Simulation summary

crystal, symmetry, case, functional, strain perpendicular to the (0001) plane [%]
Hf2MnCo3, #166, "(0001) biaxial strain, ε = -1.5%", DFT (PBEsol), 1.182
magnesium cyanamide, #166, "(0001) biaxial strain, ε = +2%", r2SCAN meta-GGA, -0.581